Crystal & Space group & Case & Method & Remark & Result \\
\hline
(100)-oriented α-Np surface & - & top layer Np, then Np & r2SCAN & - & work function φ 3.08 eV \\
(101)-oriented tetragonal AuCuCaSi2 surface & I-4m2, #119 & top layer half a layer of Ca, then Cu and, on the other side, top layer half a layer of Ca, then Au & r2SCAN & - & average surface formation energy 1.13 J m-2; tensile surface stress averaged over both faces and all in-plane directions 0.4 N/m \\
MgCr2O4 & Fd-3m & - & r²SCAN with spin–orbit coupling & - & orbital contribution to the Cr magnetic moment with spins oriented along the a axis -0.023 Bohr magnetons; Cr orbital magnetic moment (spin quantization axis along b) -0.024 Bohr magnetons \\
cubic SnCdF6 & Fm-3m, #225 & under 16 GPa pressure & HSE06+BSE & - & electron–hole binding energy of the lowest direct excitonic state 1.164 eV; real part of the complex refractive index at 589 nm with excitonic effects 1.486 \\
(20-1)-oriented monoclinic MoK2O3S surface & C2/m, #12 & top layer K, then KOS & r2SCAN & - & surface relaxation Δz of the outer K atoms (relative to the slab center, outward positive) -0.32 Å \\
orthorhombic SnNb2 & Cmmm, #65 & - & r2SCAN & - & lowest zone-center optical phonon frequency (negative if imaginary) 91.44 cm^-1 \\
(0001)-oriented rhombohedral SrBa6I14 surface & R-3, #148 & - & r2SCAN & - & surface ionization potential 6.50 eV \\
MoP2 & Cmc21 & - & PBEsol+DMFT & - & largest long-lived d-shell local moment in the paramagnetic state 0.074 Bohr magnetons; largest instantaneous d-electron local moment 1.705 Bohr magnetons; quasi-particle mass in units of the bare band mass 1.083 \\
cubic Pd3Gd & Pm-3m, #221 & - & r2SCAN & - & partial DOS of Gd 5d states at E_F per eV and Gd atom 0.34; partial DOS of Gd 4f states at E_F per eV and Gd atom 0.014; partial DOS of Pd 4d states at E_F per eV and Pd atom 0.087 \\
Ag2ZnSnTe4 & I-4 & Sn vacancy & HSE06 & further charges may be stable & ε(2+/0) − E_v 0.26 eV; E_c − ε(2+/0) 0.62 eV; ε(0/2-) − E_v 0.78 eV; E_c − ε(0/2-) 0.10 eV \\
GaAlF6 & C2/m & - & Boltzmann equation in r²SCAN & - & Wigner coherence term as a fraction of the total lattice thermal conductivity at 300 K (r2SCAN, Boltzmann transport) 10.29 %; r2SCAN Boltzmann-transport lattice thermal conductivity anisotropy (highest/lowest direction) at 300 K 1.37; lowest principal lattice thermal conductivity at 300 K from the phonon Boltzmann equation with r2SCAN force constants 5.28 W/(m·K); mean phonon Γ/ω at 300 K (r2SCAN BTE) 1.68 %; isotropic average of the lattice thermal conductivity at 300 K at the r2SCAN level 6.3 W/(m·K) \\
triclinic C21H18Si & P-1, #2 & - & r²SCAN+rVV10 & - & average net Bader charge per Si atom 2.91 e \\